Calculated properties

FePt2Au [R-3m] / PBEsol / unit cell volume (hexagonal axes): 177.8 Å³ / number of atoms in the cell: 12 / volume per atom: 14.81 Å³
La2AsSb [P4/mmm] / LDA / unit cell volume (4 atoms): 122.3 Å³
BaIr2Ga5 [C2/m] / PBEsol / unit cell volume (Z = 2): 311.5 Å³
CoF2 [P42/mnm] / r²SCAN+rVV10 / unit cell volume (6 atoms): 68.50 Å³
SrMg4Ge3 [P4/mmm] / vdW-DF-C09 / unit cell volume (Z = 1): 181.0 Å³ / volume per atom: 22.63 Å³
TiOsTe [F-43m] / N12 / unit cell volume: 222.6 Å³ / number of formula units Z: 4
CsK3S2 [P-4m2] / PBEsol / unit cell volume (6 atoms): 213.0 Å³
Cd8Ga8AsP7S8 [P1] / r²SCANh / unit cell volume (32 atoms): 721.9 Å³ / volume per atom: 22.56 Å³
Ni9SbSn2 [P4/mmm] / PBEsol / unit cell volume (12 atoms): 149.2 Å³ / volume per atom: 12.43 Å³
TiSiC2 [P63mc] / PBEsol / unit cell volume: 92.51 Å³ / number of formula units Z: 2
SrAl2SnO6 [P4/mmm] / PBE / unit cell volume (10 atoms): 106.5 Å³
Gd3CuO6 [P-1] / r2SCAN / unit cell volume (10 atoms): 133.6 Å³ / volume per atom: 13.36 Å³
Ti2Cu [I4/mmm] / HSE06 / unit cell volume: 91.81 Å³ / number of atoms in the cell: 6
Sr2RhNbO6 [R-3] / r2SCAN / unit cell volume (hexagonal axes, Z = 3): 375.0 Å³ / volume per atom: 12.50 Å³
Cs2AgScCl6 [P4/mmm] / PBEsol / unit cell volume (10 atoms): 283.8 Å³
La3LuO6 [P3m1] / PBE / unit cell volume: 156.4 Å³ / number of atoms in the cell: 10 / volume per atom: 15.64 Å³